Calculated properties

Q: What does SevenNet-0 (machine-learned potential) give for alpha-germanium telluride?
A: The unit cell volume (hexagonal axes, Z = 3) is 170.6 Å³.

Task: estimate the PBEsol result for tetragonal zinc oxide [I4cm, tetragonal].
Answer: unit cell volume 211.3 Å³, number of formula units Z 8 and volume per atom 13.20 Å³

Task: estimate the PBE result for cubic AuLi₃ [Fm3̄m, cubic].
Answer: unit cell volume (16 atoms) 248.5 Å³

Q: What does r²SCAN+rVV10 give for rhombohedral ordered Sn₀.₅Ge₀.₅Se [R3m, rhombohedral]?
A: The unit cell volume (hexagonal axes, 12 atoms) is 300.6 Å³.

Task: estimate the PET-OMAD-S (machine-learned potential) result for hexagonal niobium phosphide [P6̄m2, hexagonal].
Answer: unit cell volume (Z = 1) 31.07 Å³

Task: estimate the PBEsol result for rhombohedral Ag₃Au [R3̄m, rhombohedral].
Answer: unit cell volume (hexagonal axes) 200.5 Å³ and number of atoms in the cell 12

Task: estimate the optPBE-vdW result for trigonal In₄NP₂As [P3m1, trigonal].
Answer: unit cell volume (8 atoms) 198.1 Å³

Task: estimate the PBEsol result for monoclinic Zn₄Se₃Te [Cm, monoclinic].
Answer: unit cell volume 379.4 Å³ and number of formula units Z 2

Task: estimate the r2SCAN result for orthorhombic V₂Ti₂NiN₃ [Pmmn, orthorhombic].
Answer: unit cell volume (Z = 4) 321.6 Å³

Task: estimate the r²SCAN+rVV10 result for orthorhombic PtSr₂Ba [Cmcm, orthorhombic].
Answer: unit cell volume (16 atoms) 631.4 Å³

Q: What does r2SCAN give for orthorhombic ordered LiBeAs₀.₂₅P₀.₇₅ [Imm2, orthorhombic]?
A: The unit cell volume is 347.5 Å³, the number of atoms in the cell is 24 and the volume per atom is 14.48 Å³.

Task: estimate the r2SCAN result for nickel aluminate spinel.
Answer: unit cell volume (Z = 8) 528.1 Å³

Task: estimate the PBE result for HfNbC2 [R-3m].
Answer: unit cell volume (hexagonal axes) 140.8 Å³, number of formula units Z 3 and volume per atom 11.73 Å³

Q: What does HISS give for monoclinic Au₂RbK₃Sb₂ [Pm, monoclinic]?
A: The unit cell volume is 283.4 Å³ and the number of formula units Z is 1.

Q: What does r²SCAN+D3 give for tetragonal CsAuCl3 perovskite [I4/mmm]?
A: The unit cell volume (20 atoms) is 591.2 Å³ and the volume per atom is 29.56 Å³.

Q: What does r2SCAN give for half-Heusler SnAuLu?
A: The unit cell volume is 288.8 Å³ and the number of atoms in the cell is 12.

Q: What does r2SCAN give for orthorhombic AlCo₅Y₁₂ [Immm, orthorhombic]?
A: The unit cell volume (36 atoms) is 887.8 Å³.

Task: estimate the r²SCAN+rVV10 result for Sb2Po2S [R-3m].
Answer: unit cell volume (hexagonal axes, Z = 3) 466.5 Å³ and volume per atom 31.10 Å³

Q: What does PET-OMAD-S (machine-learned potential) give for In [P63/mmc]?
A: The unit cell volume is 102.6 Å³ and the number of atoms in the cell is 4.

Task: estimate the MACE-MPA-0 (machine-learned potential) result for CrReS6 [P4/m].
Answer: unit cell volume 162.0 Å³ and number of atoms in the cell 8

Task: estimate the GFN1-xTB (tight binding) result for Cu4ICl3 [P-43m].
Answer: unit cell volume 183.2 Å³ and number of formula units Z 1

Q: What does PBE give for cubic InAgLi₂ [F4̄3m, cubic]?
A: The unit cell volume is 287.1 Å³, the number of formula units Z is 4 and the volume per atom is 17.95 Å³.

Q: What does rev-vdW-DF2 give for rhombohedral magnesium telluride [R3̄m, rhombohedral]?
A: The unit cell volume (hexagonal axes, Z = 6) is 396.5 Å³.

Q: What does PBEsol give for Sr2La2CoW2O12 [R-3m]?
A: The unit cell volume (hexagonal axes) is 706.3 Å³ and the number of atoms in the cell is 57.